Calculated properties

InMg<sub>2</sub>PN<sub>4</sub> (Pmn2<sub>1</sub>, no. 31) (at a temperature of 600 K) was studied in r2SCAN, where its cubic forces at classical thermal displacements percent of harmonic equals 19, its four phonon percent of heat carrying phonons scattering equals 5 and its tunnelling percent of conductivity equals 3. Ni<sub>2</sub>BaSi (P6<sub>3</sub>/mmc, no. 194) was studied in PBEsol (remark: without LO-TO splitting), where its highest zone-center phonon frequency equals 365 cm-1. Be incorporated on the Ga sublattice adjacent to Li incorporated on the Ga sublattice in monoclinic Ga<sub>2</sub>O<sub>3</sub> was studied in PBE0 (remark: the host may rearrange around Be_Ga–Li_Ga(+1)), where its binding energy (positive if they attract) (Be_Ga(0) + Li_Ga(+1) → Be_Ga–Li_Ga(+1)) equals 0.66 eV. Within r2SCAN+rVV10, ScCuCsBr<sub>6</sub> (P1, no. 1) is found to have an energy above hull of 58 meV/atom, a cohesive energy of 3.45 eV/atom and a density of 4.27 g/cm³.